Calculated properties

Formula  Space group  Theory  Remark  Result
an amorphous solid of 100.0% C by atoms, at 2.8 g/cm³  -  r2SCAN+rVV10  a learned potential made the glass; this method failed its lab check; its conductivities tend to be low  Allen-Feldman thermal conductivity (100 K) 0.442 W/(m K); Allen-Feldman thermal conductivity (150 K) 0.857 W/(m K); Allen-Feldman thermal conductivity (200 K) 1.29 W/(m K); Allen-Feldman thermal conductivity (250 K) 1.69 W/(m K); Allen-Feldman thermal conductivity (400 K) 2.55 W/(m K); Allen-Feldman thermal conductivity (500 K) 2.90 W/(m K)
MgSn2P2  R-3m  r2SCAN+rVV10  -  density 4.84 g/cm³; cohesive energy 3.42 eV/atom; states at Fermi level 0.194 per eV per atom